DFT results

AgRuTeO6 (P-31c) was studied in DFT (r2SCAN), where its Ag RMS displacement per axis at 0 K equals 0.043 Å, its Ru RMS displacement per axis at 0 K equals 0.033 Å, its Te RMS displacement per axis at 0 K equals 0.032 Å and its O RMS displacement per axis at 0 K equals 0.057 Å.